According to r2SCAN+rVV10, Cs₈K₈Pb₁₅TcCl₄₈ (P1) (remark: the magnetic order is undecided) has a magnetic moment of 5.00 μB per formula unit. According to r2SCAN+U, Al₃TiO₆ (P1) has a total magnetic moment of 0.00 μB/formula unit. At the r²SCAN level, Na2NpGeO6 (P42/m) shows a net moment of 1.0 μB/formula unit. At the r²SCAN level, LiTiCu₂ (P4/nmm) shows a total magnetic moment per formula unit of 0.00 μB. At the r2SCAN+rVV10 level, NiMn (Amm2) shows a magnetic moment per formula unit of 0.00 μB. According to GGA-PBE, TlTeS₂ (C2) has a total magnetic moment of 0.00 μB/formula unit. According to r²SCAN, HgNiO (Cmmm) has a total magnetic moment of 1.30 μB per formula unit. At the r²SCAN level, SrLa₂O₄ (I4/mmm) shows a net moment per formula unit of 0.00 μB. According to r²SCAN, SrHgO₂ (R3̄m) has a magnetic moment per formula unit of 0.00 μB. At the r²SCAN level, CsZrF₅ (Imma) shows a magnetic moment per formula unit of 0.00 μB. According to r2SCAN-L, RhPtNi₂Cu₄ (Fmm2) (remark: another spin order may be lower) has a total magnetic moment per formula unit of 1.77 μB. According to r2SCAN+rVV10, RhSiS3 (R-3) has a magnetic moment per formula unit of 0.00 μB.